{"formula": "monoclinic KTaO₈P₂", "sg": "P2₁/c, #14", "xc": "r2SCAN, of the electrons alone, at long wavelengths", "birefringence δ": 0.058, "refractive index n": 1.623}